Crystal & Space group & Theory & Result \\
\hline
WCoGdNaO₆ & P2₁, #4 & r²SCAN+U & number of electrons in occupied 5d states per W atom 3.0; mean energy of the filled tungsten 5d states measured from the valence band edge -4.95 eV; number of electrons in occupied 2p states per O atom 5.0; mean energy of the filled oxygen 2p states measured from the valence band edge -3.03 eV \\
TiZr₂NaF₁₁ & C2/m, #12 & r²SCAN+U & number of electrons in occupied 4d states per Zr atom 1.5; mean energy of the filled zirconium 4d states measured from the valence band edge -8.46 eV; number of electrons in occupied 3d states per Ti atom 2.4; mean energy of the filled titanium 3d states measured from the valence band edge -1.32 eV; number of electrons in occupied 2p states per F atom 5.6; mean energy of the filled fluorine 2p states measured from the valence band edge -7.34 eV \\
Zn₂YBaGe₂ & P6₃/mmc, #194 & r2SCAN meta-GGA & number of electrons in occupied 5p states per Ba atom 6.0; centroid of the occupied Ba 5p PDOS (E_F = 0) -13.94 eV; number of electrons in occupied 4d states per Y atom 2.2; centroid of the occupied Y 4d PDOS (E_F = 0) -2.59 eV; number of electrons in occupied 3d states per Zn atom 9.9; centroid of the occupied Zn 3d PDOS (E_F = 0) -7.75 eV \\
K₄O₁₂Cl & Im-3, #204 & r2SCAN meta-GGA & number of electrons in occupied 3p states per K atom 6.0; mean energy of the filled potassium 3p states measured from the valence band edge -13.06 eV; number of electrons in occupied 3p states per Cl atom 5.8; mean energy of the filled chlorine 3p states measured from the valence band edge -1.66 eV; number of electrons in occupied 2p states per O atom 4.0; mean energy of the filled oxygen 2p states measured from the valence band edge -5.14 eV \\
Zn₇PdSr₂ & P-4m2, #115 & r2SCAN meta-GGA & number of electrons in occupied 4d states per Pd atom 9.7; centroid of the occupied Pd 4d PDOS (E_F = 0) -2.95 eV; number of electrons in occupied 3d states per Zn atom 10; centroid of the occupied Zn 3d PDOS (E_F = 0) -7.39 eV \\
V₂Se₃ & P2₁/m, #11 & r2SCAN meta-GGA & number of electrons in occupied 3d states per V atom 3.7; centroid of the occupied V 3d PDOS (E_F = 0) -2.15 eV; number of electrons in occupied 4p states per Se atom 4.6; centroid of the occupied Se 4p PDOS (E_F = 0) -3.57 eV \\
Ra₂PoO & P4/nmm, #129 & r²SCAN+rVV10 & number of electrons in occupied 6p states per Po atom 5.4; mean energy of the filled polonium 6p states measured from the valence band edge -0.77 eV; number of electrons in occupied 2p states per O atom 5.5; mean energy of the filled oxygen 2p states measured from the valence band edge -1.26 eV \\
AlBiO₃ & R-3, #148 & r²SCAN+rVV10 & number of electrons in occupied 6s states per Bi atom 1.6; mean energy of the filled bismuth 6s states measured from the valence band edge -8.31 eV; number of electrons in occupied 6p states per Bi atom 1.6; mean energy of the filled bismuth 6p states measured from the valence band edge -3.11 eV; number of electrons in occupied 3p states per Al atom 0.7; mean energy of the filled aluminum 3p states measured from the valence band edge -3.55 eV \\